Simulation summary

When Bi₂Pd₇Ca in I4/mmm is calculated with DFT (r2SCAN), the reflectivity for light of wavelength 450 nm is 52 %, the reflectivity for light of wavelength 550 nm is 59 %, the reflectivity for light of wavelength 633 nm is 58 % and the reflectivity for light of wavelength 650 nm is 57 %.
When GaZnAuTi in Pmmm is calculated with r²SCAN+rVV10, the cell volume per atom is 16 Å³/atom.
We ran DFT (r2SCAN) on Co₅₃Fe₂₇Zr₁₄Si₆ glass (remark: a learned potential made the glass; some cells are partly ordered) and found that its harmonic c_V at 100 K is 0.232 J/(g K), its harmonic c_V at 150 K is 0.308 J/(g K), its harmonic c_V at 200 K is 0.346 J/(g K), its harmonic c_V at 250 K is 0.367 J/(g K), its harmonic c_V at 300 K is 0.379 J/(g K) and its harmonic c_V at 400 K is 0.392 J/(g K).
When Sr3Ga4O9 in P-1 is calculated with DFT (r2SCAN), the magnetization M is 0.0 μB/atom.
When N₂H₈PdCl₆ in Fm3̄m is calculated with hybrid DFT (HSE06), the calculated band gap is 2.1 eV.
When RhIrBaO₆ in P312 (+1% strain along [0001], no Poisson relaxation) is calculated with PBEsol+DMFT, the largest persistent d-electron local moment in the paramagnet is 0.052 μ_B, the largest instantaneous d-shell magnetic moment is 1.275 μ_B and the mass enhancement factor is 1.011.
We ran MACE-MPA-0 (machine-learned potential) on CuSc₂O₄ in I4/mmm and found that its Hill-averaged shear modulus G_H is 42.05 GPa, its isotropic Young's modulus in the Voigt–Reuss–Hill (VRH) scheme is 115.0 GPa, its elastic stiffness constant C11 is 329.2 GPa, its elastic stiffness constant C12 is 188.6 GPa, its elastic stiffness constant C13 is 24.76 GPa and its elastic stiffness constant C33 is 238.2 GPa.
When AuRhTi in Imm2 is calculated with DFT (r2SCAN), the electronic density of states N(E_F) with SO coupling is 0.46 per eV per atom.